1. Hf2Re3Fe (R-3m): MACE-MPA-0 (machine-learned potential) unit cell volume (hexagonal axes) 299.8 Å³, number of formula units Z 3, volume per atom 16.66 Å³
2. NdSiBr (P-3m1): hybrid DFT (HSE06) unit cell volume (Z = 2) 170.9 Å³, volume per atom 28.49 Å³
3. CBr₄N₂S₃ (Pna2₁): PET-OMAD-S+D3(BJ) (machine-learned potential) unit cell volume (40 atoms) 858.2 Å³
4. A15 GaNb₃: DFT (LDA) unit cell volume 132.0 Å³, number of atoms in the cell 8
5. Ag₃TeO₄F (P-43m): hybrid DFT (HSE06) volume of the conventional unit cell 146.7 Å³, number of atoms in the cell 9, volume per atom 16.30 Å³
6. ReNaN₂ (P6₃/mmc): r²SCAN+rVV10 conventional cell volume (8 atoms) 82.64 Å³, volume per atom 10.33 Å³
7. ZnPb₃STe₃ (Amm2): hybrid DFT (HSE06) unit cell volume (16 atoms) 519.4 Å³
8. Ga2FeAsS3 (Cm): DFT (PBEsol) (remark: not the ground state) volume of the conventional unit cell (14 atoms) 303.3 Å³
9. Ni₄Co₄Fe (P-3m1): DFT (r2SCAN) conventional cell volume (9 atoms) 96.84 Å³
10. CoAg₂Ge₂Te₅ (Cm): r²SCAN+rVV10 unit-cell volume (40 atoms) 1030 Å³, volume per atom 25.76 Å³
11. GeAsSe (P-3m1): r²SCAN+rVV10 volume of the conventional unit cell 136.9 Å³, number of atoms in the cell 6
12. LaCu3Ru4O12 (Im-3): DFT (r2SCAN) conventional cell volume (40 atoms) 416.8 Å³